Simulation summary

Calculations on Co2CuIn (space group P4/mmm, no. 123) with DFT-PBEsol (remark: doubtful: it relaxed to a cell whose proportions differ from the given one's by over 8%) yield a volume of the unit cell of 51.35 Å³, a number of atoms in the cell of 4 and a volume per atom of 12.84 Å³.
Calculations on RuTa6W5 (space group Immm, no. 71) with r2SCAN+rVV10 yield a volume of the conventional unit cell of 395.1 Å³ and a number of formula units Z of 2.
With CHGNet 0.3.0 (machine-learned potential), we obtain for F6TiZn (space group P-1, no. 2) a unit cell volume (Z = 1) of 115.0 Å³.
With r2SCAN+rVV10, we obtain for kesterite CdCu2GeS4 a volume of the unit cell (16 atoms) of 313.4 Å³.
With DFT (LDA), we obtain for AgLiO6Ta2 (space group R3, no. 146) a conventional cell volume (hexagonal axes) of 333.1 Å³ and a number of formula units Z of 3.
Calculations on Mg6AlGa (space group P4/mmm) with DFT-r2SCAN yield a unit cell volume (8 atoms) of 162.3 Å³.
Calculations on GeMg2O6Ti (space group C2/m, no. 12) with DFT-PBEsol yield a unit cell volume of 188.6 Å³ and a number of formula units Z of 2.
Calculations on NbNiPt (space group C2/c) with DFT-r2SCAN yield a conventional cell volume of 173.1 Å³ and a number of atoms in the cell of 12.
With HSE06+D3, we obtain for ISbTe (space group R-3, no. 148) a unit cell volume (hexagonal axes) of 2046 Å³ and a number of formula units Z of 18.
With PET-OMat-S (machine-learned potential), we obtain for K3P (space group P6_3/mmc, no. 194) a unit cell volume of 290.1 Å³ and a number of formula units Z of 2.
With DFT (LDA), we obtain for ClKN2Na (space group C2/m, no. 12) a unit cell volume (Z = 4) of 364.5 Å³.
With MACE-MPA-0 (machine-learned potential), we obtain for antiperovskite Co3InN a unit-cell volume of 56.50 Å³ and a number of formula units Z of 1.
Calculations on Y(CH3ON)2(HCO2)3 (space group C2) with DFT-r2SCAN yield a unit cell volume of 493.5 Å³ and a number of formula units Z of 2.
Calculations on hexagonal close-packed Mg with DFT-PBE yield a volume of the unit cell of 45.64 Å³ and a number of atoms in the cell of 2.
Calculations on LiN3Si2 (space group Cmc2_1, no. 36) with DFT-PBE yield a volume of the unit cell of 237.6 Å³ and a number of atoms in the cell of 24.
With DFT-r2SCAN, we obtain for Ge4NiRh (space group C2/m, no. 12) a volume of the unit cell of 193.5 Å³ and a number of formula units Z of 2.
With r2SCAN+rVV10, we obtain for AgHg2NpO6 (space group P-1, no. 2) a conventional cell volume (10 atoms) of 148.3 Å³.
With PBEsol+D3(BJ), we obtain for CdGaHgLiTe4 (space group I-4, no. 82) a conventional cell volume (Z = 2) of 493.9 Å³ and a volume per atom of 30.87 Å³.
Calculations on Al3Ca2Hf2O12Y (space group I4_1/acd, no. 142) with DFT-r2SCAN yield a conventional cell volume of 1928 Å³, a number of atoms in the cell of 160 and a volume per atom of 12.05 Å³.
With r2SCAN+U, we obtain for ZnCo(PO4)(OH) (space group P-1) a cell volume V (18 atoms) of 212.2 Å³.
With DFT-r2SCAN, we obtain for HLaSTe (space group Pm, no. 6) a unit-cell volume (8 atoms) of 212.8 Å³ and a volume per atom of 26.59 Å³.
With DFT-r2SCAN, we obtain for Sc3Th (space group Pm-3m, no. 221) a unit cell volume (Z = 1) of 106.3 Å³.
With LAK, we obtain for B1 NSc a volume of the conventional unit cell (Z = 4) of 92.80 Å³.
With vdW-DF-cx, we obtain for Al14Ca12O33 (space group I-4, no. 82) a conventional cell volume of 1724 Å³ and a number of atoms in the cell of 118.
With DFT-PBEsol, we obtain for InSn2 (space group I4/mmm, no. 139) (remark: doubtful: it relaxed to a cell whose proportions differ from the given one's by over 8%) a conventional cell volume of 158.2 Å³, a number of atoms in the cell of 6 and a volume per atom of 26.36 Å³.
Calculations on hcp Hf with PET-OMAD-S (machine-learned potential) yield a unit cell volume of 43.43 Å³ and a number of atoms in the cell of 2.
With DFT-r2SCAN, we obtain for CoTe2 (space group Pnma, no. 62) a unit cell volume (Z = 4) of 267.4 Å³.
Calculations on CoInGa2 (space group Cmcm) with DFT-r2SCAN yield a conventional cell volume (16 atoms) of 255.5 Å³ and a volume per atom of 15.97 Å³.
With DFT (LDA), we obtain for Ni2TlSe2 (space group I4/mmm) a unit cell volume (10 atoms) of 186.3 Å³ and a volume per atom of 18.63 Å³.
With vdW-DF3-opt2, we obtain for layered perovskite O4RuSr2 (space group I4/mmm, no. 139) a unit-cell volume (14 atoms) of 189.7 Å³.
Calculations on CLi2Mg (space group Fm-3m, no. 225) with r2SCAN+rVV10 yield a unit-cell volume (16 atoms) of 158.4 Å³ and a volume per atom of 9.900 Å³.
Calculations on Ca3Fe4Mo6O24 (space group P-1, no. 2) with r2SCAN+U yield a unit-cell volume of 546.5 Å³, a number of formula units Z of 1 and a volume per atom of 14.77 Å³.